With PBEsol, we obtain for As2 O8 Sr3 (space group R-3m, rhombohedral) a conventional cell volume (hexagonal axes) of 541.5 Å³ and a number of atoms in the cell of 39.

With PBE, we obtain for As4 B1 Ga2 Sc1 (space group Pm, monoclinic) a conventional cell volume of 178.4 Å³ and a number of atoms in the cell of 8.

With vdW-DF3-opt2, we obtain for HfSn2Se6 (space group P-3m1) a cell volume V (Z = 1) of 232.3 Å³.

With PBEsol, we obtain for Al1 As3 In3 Sb1 (space group Pm, monoclinic) a volume of the unit cell of 225.9 Å³, a number of formula units Z of 1 and a volume per atom of 28.23 Å³.

With r²SCAN, we obtain for Th3ScAs4 (space group Pm-3m) a volume of the conventional unit cell (8 atoms) of 208.9 Å³.

With r²SCAN, we obtain for Al2 Ti1 V1 (space group I4/mmm, tetragonal) a volume of the conventional unit cell (8 atoms) of 120.2 Å³.

Calculations on Ge4 Si1 (space group R-3m, rhombohedral) with r²SCAN yield a cell volume (hexagonal axes) of 665.8 Å³ and a number of formula units Z of 6.

Calculations on Mo1 O8 Ta2 (space group Cmm2, orthorhombic) with SCAN yield a conventional cell volume (Z = 2) of 302.8 Å³.

With HSE06, we obtain for Hf2 Mg3 Pd6 Zr1 (space group Immm, orthorhombic) a volume of the conventional unit cell (Z = 2) of 411.6 Å³ and a volume per atom of 17.15 Å³.

With LDA, we obtain for Be1 H1 Mg1 P1 (space group P3m1, trigonal) a conventional cell volume of 45.80 Å³ and a number of formula units Z of 1.

Calculations on Ge3 Ru2 (space group P-4c2, tetragonal) with PBE0 yield a cell volume V of 300.4 Å³ and a number of atoms in the cell of 20.

With PET-OMAD-S (machine-learned potential), we obtain for In1 Ir1 Os1 Ti1 (space group F-43m, cubic) a volume of the unit cell of 246.6 Å³, a number of formula units Z of 4 and a volume per atom of 15.41 Å³.